Y3Rh2Sb3 (Cmcm); r2SCAN meta-GGA; density: 7.61 g/cm³; energy above competing phases: 105 meV/atom; cohesive energy: 4.94 eV/atom; states at Fermi level: 0.42 per eV per atom
glassy Ag₁₅Si₂₁Te₅₆Se₈; r2SCAN+rVV10 (remark: a learned potential made the glass); density: 5.420 g/cm³; Young's modulus: 27.6 GPa; mean coordination: 3.29; mean bond length: 2.681 Å; formation energy: 0.00319 eV/atom
lanthanum gold germanide (La₄Au₃Ge) (Pmm2); r2SCAN meta-GGA; density: 9.09 g/cm³; energy above competing phases: 32 meV/atom; cohesive energy: 4.62 eV/atom; states at Fermi level: 0.77 per eV per atom
glassy Ga₇Ge₂₈Te₆₅; a learned potential; density: 5.326 g/cm³; number density: 29.653 atoms/nm³; mean coordination: 2.829
Ti₃NbW₂Al₂ intermetallic (I4mm); r2SCAN meta-GGA; density: 8.387 g/cm³; mean distance to the nearest neighbour: 2.747 Å; lattice constant a: 4.621 Å; lattice constant c: 12.21 Å; mean distance from Ti to its 14 nearest neighbours: 2.951 Å; mean distance from Nb to its 14 nearest neighbours: 2.954 Å
La₂ZnO₂Te₂ (P4₂/nmc); r2SCAN meta-GGA; density: 6.31 g/cm³; energy above competing phases: 26 meV/atom; cohesive energy: 5.29 eV/atom
cerium zirconium oxide (Ce₂ZrO₆) (C2/c); r2SCAN meta-GGA; density: 6.70 g/cm³; cohesive energy: 7.10 eV/atom
lanthanum scandium oxide (Imma); r2SCAN+rVV10; density: 5.84 g/cm³; cohesive energy: 7.28 eV/atom; vs lab value: LaScO3 (perovskite, Pnma): density = 5.786 g/cm³ (from unit-cell volume)
strontium titanium oxide (C2/c); r2SCAN meta-GGA; density: 3.86 g/cm³; cohesive energy: 6.34 eV/atom; vs lab value: SrTiO3 (Pm-3m): density = 5.04 g/cm³
NbZrS₃Te (P3m1); rVV10; density: 4.822 g/cm³; mean distance to the nearest neighbour: 2.603 Å; lattice constant a: 3.635 Å; lattice constant c: 12.28 Å; mean distance from the Nb site to its 3 nearest neighbours: 2.511 Å
Ti₆SiC₄ (P6₃/mmc); r2SCAN meta-GGA; density: 4.56 g/cm³; energy above competing phases: 65 meV/atom; cohesive energy: 6.64 eV/atom; states at Fermi level: 0.46 per eV per atom
BaGa2HfO6 (R-3); r2SCAN meta-GGA; density: 6.085 g/cm³; mean distance to the nearest neighbour: 2.043 Å; lattice constant a: 5.252 Å; lattice constant c: 18.89 Å; mean distance from the Ga site to its 3 nearest neighbours: 1.956 Å
aluminum titanium vanadium oxide (Al₂TiV₂O₁₀) (P1̄); r2SCAN+U; density: 3.62 g/cm³; energy above competing phases: 57 meV/atom
CaW2O2(PO4)2 (Fddd); r2SCAN+U; density: 5.81 g/cm³
platinum zinc gallium silicide (Pt₄ZnGa₄Si₃) (R3m); r2SCAN meta-GGA; density: 10.00 g/cm³; energy above competing phases: 13 meV/atom; cohesive energy: 4.68 eV/atom; states at Fermi level: 0.35 per eV per atom
potassium cadmium zinc fluoride (K₂CdZnF₆) (Fm3̄m); GGA-PBEsol; density: 4.114 g/cm³; mean distance to the nearest neighbour: 2.227 Å; lattice constant a: 8.422 Å; mean distance from the K site to its 12 nearest neighbours: 2.979 Å